First-principles data

At the r2SCAN+U+rVV10 level, CsCoCl4 in #88 shows a volume of 32.5 Å³ per atom.

At the r2SCAN+rVV10, for the best-conducting or the mean polarisation level, Ba3Mg2Au2Te2 in #166 shows a photon energy at which transitions between bands give an ε2 of 1 for the best-conducting or the mean polarisation of 0.38 eV and an energy of the lowest plasmon for the best-conducting or the mean polarisation of 1.82 eV.

At the r2SCAN level, HfTiO4 in Cmm2 shows a volume of 11.6 Å³ per atom.

According to r2SCAN, BaPtSn in P-6m2 has a net moment of 0.00 μB per atom.

At the HSE03 level, the point defect N_O in rhombohedral barium metatitanate (16.7% N) shows a calculated gap between filled and empty levels of 0.385 eV, a net spin moment of the cell of 1 μB and a largest spin moment on one atom of 0.568 μB.

At the LDA level, rock-salt zirconium(IV) carbide in #225 shows a density of states within about 0.2 eV of the Fermi level of 0.153 states/eV per atom and a mean Fermi velocity of 5.609 10⁵ m/s.

At the r2SCAN level, ordered Na0.5Li0.5O in #194 (remark: doubtful) shows an energy of formation of -1.20 eV per atom.

According to r2SCAN, MgGaGeN3 in P21 has a mean electron mass of 0.25 electron masses.